We ran r²SCAN + spin-orbit coupling on electron carriers in Zn2SiS4 (I-42m) and found that its Seebeck coefficient at 300 K (doping 1e+18 per cm³) is -370 μV/K, its Seebeck coefficient at 300 K (doping 1e+19 per cm³) is -182 μV/K, its Seebeck coefficient at 300 K (doping 1e+20 per cm³) is -53 μV/K and its Seebeck coefficient at 300 K (doping 1e+21 per cm³) is -49 μV/K.
We ran HSE06 + spin-orbit coupling on electron carriers in CaO2 (C2/c) and found that its Seebeck coefficient at 300 K (doping 1e+18 per cm³) is -756 μV/K, its Seebeck coefficient at 300 K (doping 1e+19 per cm³) is -557 μV/K, its Seebeck coefficient at 300 K (doping 1e+20 per cm³) is -360 μV/K and its Seebeck coefficient at 300 K (doping 1e+21 per cm³) is -170 μV/K.
When electron carriers in NH4BAsO4F (Cc) is calculated with r²SCAN + spin-orbit coupling, the Seebeck coefficient at 300 K (doping 1e+18 per cm³) is -437 μV/K, the Seebeck coefficient at 300 K (doping 1e+19 per cm³) is -245 μV/K, the Seebeck coefficient at 300 K (doping 1e+20 per cm³) is -89 μV/K and the Seebeck coefficient at 300 K (doping 1e+21 per cm³) is -21 μV/K.
When electron carriers in SrAgAlF6 (P-31c) is calculated with HSE06 + spin-orbit coupling, the Seebeck coefficient at 300 K (doping 1e+18 per cm³) is -424 μV/K, the Seebeck coefficient at 300 K (doping 1e+19 per cm³) is -231 μV/K and the Seebeck coefficient at 300 K (doping 1e+20 per cm³) is -77 μV/K.
We ran r²SCAN + spin-orbit coupling on holes in elpasolite Cs2KScCl6 (Fm-3m) and found that its Seebeck coefficient at 300 K (doping 1e+18 per cm³) is 746 μV/K, its Seebeck coefficient at 300 K (doping 1e+19 per cm³) is 548 μV/K, its Seebeck coefficient at 300 K (doping 1e+20 per cm³) is 350 μV/K and its Seebeck coefficient at 300 K (doping 1e+21 per cm³) is 154 μV/K.
We ran r²SCAN + spin-orbit coupling on electron carriers in rhombohedral BiAlO3 and found that its Seebeck coefficient at 300 K (doping 1e+18 per cm³) is -498 μV/K, its Seebeck coefficient at 300 K (doping 1e+19 per cm³) is -302 μV/K, its Seebeck coefficient at 300 K (doping 1e+20 per cm³) is -124 μV/K and its Seebeck coefficient at 300 K (doping 1e+21 per cm³) is -31 μV/K.
We ran HSE06 hybrid DFT on electron carriers in rock salt TmSb and found that its Seebeck coefficient at 300 K (doping 1e+18 per cm³) is -5 μV/K, its Seebeck coefficient at 300 K (doping 1e+19 per cm³) is -5 μV/K, its Seebeck coefficient at 300 K (doping 1e+20 per cm³) is -5 μV/K and its Seebeck coefficient at 300 K (doping 1e+21 per cm³) is -8 μV/K.
We ran r²SCAN + spin-orbit coupling on p-type carriers in ordered ZnSiSb0.5As1.5 (C2) (remark: The undoped crystal's own electrons and holes change the coefficient by 10 μV/K or more up to 10¹⁸ per cm³ at 900 K, and the second set's often at heavier doping and lower temperature too. Those values hang on the gap, and on giving electrons and holes the same relaxation time. r2SCAN usually makes a gap too narrow. HSE06 gives these bands a gap of 1.29 eV) and found that its Seebeck coefficient at 300 K (doping 1e+18 per cm³) is 384 μV/K, its Seebeck coefficient at 300 K (doping 1e+19 per cm³) is 216 μV/K, its Seebeck coefficient at 300 K (doping 1e+20 per cm³) is 99 μV/K and its Seebeck coefficient at 300 K (doping 1e+21 per cm³) is 40 μV/K.